First-principles data

When CuNi$_{4}$S$_{8}$ (space group F$\bar{4}$3m) is calculated with DFT-r2SCAN, the formation energy relative to the convex hull is 52 meV per atom, the atomisation energy per atom is 3.93 eV per atom, the DOS(E$_{F}$) is 0.41 per eV per atom, the γ$_{band}$ is 12.5 mJ/(mol K²) and the crystal density is 4.34 g/cm³.
We ran r²SCAN, harmonic on LuHf$_{2}$ZrN$_{5}$ (space group Cmcm) and found that its ratio of upper to lower edge energy of the lowest-energy phonon gap with the r2SCAN meta-GGA (taken as 1 if gapless) is 1, its zero-point energy (ZPE) calculated with r2SCAN is 65.1 meV per atom and its r2SCAN vibrational entropy at 298 K is 185.4 J/(mol K).
When PtIn is calculated with DFT-r2SCAN, the volume change on formation from the elements is -9.27 %, the formation energy is -110.2 kJ/mol, the energy above competing phases is 4.0 kJ/mol, the Young's modulus is 132 GPa, the bulk modulus B is 146 GPa and the modulus of elasticity in shear is 49 GPa.
When Dy$_{5}$Co$_{2}$B$_{6}$ (space group R$\bar{3}$m) is calculated with DFT-r2SCAN, the formation energy relative to the convex hull is 0.0 meV per atom, the DOS(E$_{F}$) is 0.32 per eV per atom, the γ$_{band}$ is 9.8 mJ/(mol K²) and the crystal density is 8.54 g/cm³.